Calculated properties

When Os3B4 in P63/mmc is calculated with DFT-r2SCAN, the density is 14.92 g/cm³, the energy above competing phases is -7 meV/atom, the cohesive energy is 7.30 eV/atom and the states at Fermi level is 0.18 per eV per atom.
We ran DFT-r2SCAN on TbFe2Si2 in I4/mmm (no spin) and found that its density is 7.35 g/cm³ and its states at Fermi level is 0.68 per eV per atom.